compound & space group & system & functional & remark & result \\
\hline
Sr2AgO2F & R-3m, no. 166 & electrons & HSE06 with spin–orbit coupling & - & peak τ-scaled power factor σS²/τ at 300 K 3.8 ×10¹⁰ W/(m K² s); peak τ-scaled power factor σS²/τ at 900 K 26 ×10¹⁰ W/(m K² s) \\
Zr3Pd4Bi4 & I-42m, no. 121 & electrons & HSE06 with spin–orbit coupling & - & peak τ-scaled power factor σS²/τ at 300 K 11 ×10¹⁰ W/(m K² s); peak τ-scaled power factor σS²/τ at 600 K 35 ×10¹⁰ W/(m K² s); peak τ-scaled power factor σS²/τ at 900 K 58 ×10¹⁰ W/(m K² s) \\
MgBe2Se3 & Cc & holes & r²SCAN with spin–orbit coupling & - & maximum PF/τ at 300 K with a Seebeck coefficient of at least 100 μV/K in magnitude 8.2 ×10¹⁰ W/(m K² s) \\
Na4MgSi2Se6 & C2 & electrons & HSE06 with spin–orbit coupling & - & peak τ-scaled power factor σS²/τ at 300 K 17 ×10¹⁰ W/(m K² s); peak τ-scaled power factor σS²/τ at 600 K 35 ×10¹⁰ W/(m K² s); peak τ-scaled power factor σS²/τ at 900 K 45 ×10¹⁰ W/(m K² s) \\
delafossite YCuO2 & R-3m, no. 166 & holes & r²SCAN with spin–orbit coupling & - & peak τ-scaled power factor σS²/τ at 300 K 41 ×10¹⁰ W/(m K² s); peak τ-scaled power factor σS²/τ at 600 K 58 ×10¹⁰ W/(m K² s); peak τ-scaled power factor σS²/τ at 900 K 63 ×10¹⁰ W/(m K² s) \\
Sc2Rh5GeB2 & P4/mbm, no. 127 & electrons & HSE06 with spin–orbit coupling & - & peak τ-scaled power factor σS²/τ at 300 K 2.6 ×10¹⁰ W/(m K² s); peak τ-scaled power factor σS²/τ at 600 K 8.9 ×10¹⁰ W/(m K² s); peak τ-scaled power factor σS²/τ at 900 K 17 ×10¹⁰ W/(m K² s) \\
Ba3GeO & Pnma, no. 62 & electrons & HSE06 with spin–orbit coupling & - & peak τ-scaled power factor σS²/τ at 300 K 4.5 ×10¹⁰ W/(m K² s); peak τ-scaled power factor σS²/τ at 600 K 15 ×10¹⁰ W/(m K² s); peak τ-scaled power factor σS²/τ at 900 K 26 ×10¹⁰ W/(m K² s) \\
BaP8 & P-1 & electrons & r²SCAN with spin–orbit coupling & The undoped crystal's own electrons and holes change the coefficient by 10 μV/K or more up to 10¹⁸ per cm³ at 900 K, and the second set's often at heavier doping and lower temperature too. Those values hang on the gap, and on giving electrons and holes the same relaxation time. r2SCAN usually makes a gap too narrow. HSE06 gives these bands a gap of 1.44 eV & peak τ-scaled power factor σS²/τ at 300 K 9.4 ×10¹⁰ W/(m K² s); peak τ-scaled power factor σS²/τ at 600 K 21 ×10¹⁰ W/(m K² s) \\
BaBi2O4 & R-3m & holes & HSE06 with spin–orbit coupling & - & peak τ-scaled power factor σS²/τ at 300 K 12 ×10¹⁰ W/(m K² s); peak τ-scaled power factor σS²/τ at 600 K 28 ×10¹⁰ W/(m K² s); peak τ-scaled power factor σS²/τ at 900 K 45 ×10¹⁰ W/(m K² s) \\
potassium sulfite & P-3m1, no. 164 & electrons & r²SCAN with spin–orbit coupling & - & peak τ-scaled power factor σS²/τ at 300 K 14 ×10¹⁰ W/(m K² s); peak τ-scaled power factor σS²/τ at 600 K 24 ×10¹⁰ W/(m K² s); peak τ-scaled power factor σS²/τ at 900 K 26 ×10¹⁰ W/(m K² s) \\
SrSiP2 & I-42d, no. 122 & holes & HSE06 with spin–orbit coupling & - & maximum PF/τ at 900 K with a Seebeck coefficient of at least 100 μV/K in magnitude 14 ×10¹⁰ W/(m K² s) \\
CaMgGeO4 & Pnma & holes & HSE06 with spin–orbit coupling & - & peak τ-scaled power factor σS²/τ at 300 K 12 ×10¹⁰ W/(m K² s); peak τ-scaled power factor σS²/τ at 600 K 18 ×10¹⁰ W/(m K² s) \\
GaTiSbO6 & P42nm, no. 102 & electrons & HSE06 with spin–orbit coupling & - & maximum PF/τ at 600 K with a Seebeck coefficient of at least 100 μV/K in magnitude 15 ×10¹⁰ W/(m K² s) \\
B1 cadmium oxide & - & electrons & HSE06 with spin–orbit coupling & - & peak τ-scaled power factor σS²/τ at 300 K 1.7 ×10¹⁰ W/(m K² s); peak τ-scaled power factor σS²/τ at 600 K 4.6 ×10¹⁰ W/(m K² s); peak τ-scaled power factor σS²/τ at 900 K 8.4 ×10¹⁰ W/(m K² s) \\
lanthanum fluorocarbonate & P-62m, no. 189 & holes & r²SCAN with spin–orbit coupling & - & peak τ-scaled power factor σS²/τ at 300 K 38 ×10¹⁰ W/(m K² s); peak τ-scaled power factor σS²/τ at 600 K 55 ×10¹⁰ W/(m K² s); peak τ-scaled power factor σS²/τ at 900 K 61 ×10¹⁰ W/(m K² s) \\
MgAl2Se4 & R-3m, no. 166 & electrons & r²SCAN with spin–orbit coupling & - & maximum PF/τ at 300 K with a Seebeck coefficient of at least 100 μV/K in magnitude 2.0 ×10¹⁰ W/(m K² s) \\